| formula | symmetry | system | method | remark | result |
|---|---|---|---|---|---|
| monoclinic P₂Te₂O₉ | No. 9 | holes in the valence band | r2SCAN + spin-orbit coupling | - | highest power factor over relaxation time (300 K) 7.1 ×10¹⁰ W/(m K² s); highest power factor over relaxation time (600 K) 9.4 ×10¹⁰ W/(m K² s); highest power factor over relaxation time (900 K) 10 ×10¹⁰ W/(m K² s) |
| monoclinic PdAg₂BaF₆ | No. 12 | Hᵢ, in the growth that favours it most | r2SCAN with HSE06 band edges | - | formation energy with Fermi level at valence band top (charge 0) 1.30 eV; formation energy with Fermi level at valence band top (charge -1) 4.03 eV |
| hexagonal Rb₂GeSi₃O₉ | No. 176 | - | r²SCAN | - | electron Frohlich coupling 2.32; electron polaron binding 150 meV; electron polaron mass 0.71 m_e; hole Frohlich coupling 6.14; mean longitudinal polar phonon 63 meV |
| orthorhombic manganese germanium nitride | - | at 300 K | r²SCAN | - | frequency below which heat is carried in 100 nm grains (50%) 104 cm-1; frequency below which heat is carried in 100 nm grains (90%) 224 cm-1 |
| monoclinic CsHSO₄ (cesium hydrogen sulfate) | No. 11 | - | r²SCAN | - | electron density of states mass 0.49 m_e; effective density of conduction states at 300 K 8.6e+18 per cm³; distance to the next conduction band 1.30 eV; hole mass 27 m_e; hole density of states mass 17 m_e; effective density of valence states at 300 K 1.8e+21 per cm³ |
| monoclinic SnPO₃F (tin(II) monofluorophosphate) | No. 14 | - | r2SCAN and r2SCAN+rVV10 | - | static dielectric constant 8 |
| tetragonal Pt₉CoNb₂ | No. 123 | - | r²SCAN | - | electrons per atom (filled shells, Nb 4d) 4.1; band centre from the Fermi level (filled shells, Nb 4d) -4.10 eV; electrons per atom (filled shells, Co 3d) 7.6; band centre from the Fermi level (filled shells, Co 3d) -2.57 eV; electrons per atom (filled shells, Pt 5d) 8.9; band centre from the Fermi level (filled shells, Pt 5d) -3.97 eV |
| orthorhombic Zn₆MgSc₅ | No. 71 | - | r²SCAN | - | interband ε2 (0.5 eV) 69; interband ε2 (0.75 eV) 23; interband ε2 (1 eV) 13; interband ε2 (1.25 eV) 15; interband ε2 (1.5 eV) 15; interband ε2 (2 eV) 16 |
| hexagonal MnNa₆O₄ | No. 186 | - | HSE06 | - | calculated least direct gap 1.92 eV |
| tetragonal GaCo₂Y₃ | No. 123 | -0.75% biaxial strain in the (001) plane | SevenNet-l3i5 (machine-learned potential) | - | lowest optical phonon at the zone centre (negative if imaginary) 19.83 cm⁻¹ |
| monoclinic Tb₂SmK₃S₆ | No. 12 | - | r2SCAN+rVV10 | 4f levels left out | energy above hull 1 meV/atom; density 4.14 g/cm³ |
| orthorhombic CuRuMo₃Nb₃ | No. 25 | - | HSE06 | - | volume 16 Å³/atom |
| tetragonal Pt₄CoFe₃ | No. 123 | - | SevenNet-l3i5 (machine-learned potential) | - | elastic constant C44 90.45 GPa; Poisson's ratio (Hill average) 0.355; longitudinal speed of sound in a polycrystal 4.716 km/s; transverse speed of sound in a polycrystal 2.237 km/s; elastic Debye temperature 312.6 K |
| triclinic WCu₂O₄ | No. 2 | at 300 K | r²SCAN | - | lattice thermal conductivity (a) 1.6 W/(m K); lattice thermal conductivity (b) 0.93 W/(m K); lattice thermal conductivity (c) 1.2 W/(m K) |
| orthorhombic Nb₃C₂ | No. 70 | - | r²SCAN | metallic, and in good metals electrons carry most of the heat | bulk over shear modulus 1.97; longitudinal sound speed 7.19 km/s; transverse sound speed 3.96 km/s; mean sound speed 4.41 km/s; Debye temperature 556 K; minimum lattice thermal conductivity 1.5 W/(m K) |
| Mg2Cd2TeSe3 | C2 | F on Se's site, site 4c at 0.25 0.24 0.26 | r2SCAN+rVV10 with HSE06 band edges | - | zero phonon line (hole capture at charge -1) 1.42 eV; relaxation energy (hole capture at charge -1) 0.52 eV; mean phonon energy (hole capture at charge -1) 17 meV; lower bound on the Huang Rhys factor (hole capture at charge -1) 29.7; classical barrier to nonradiative capture (hole capture at charge -1) 0.40 eV; emission peak if radiative (hole capture at charge -1) 0.91 eV |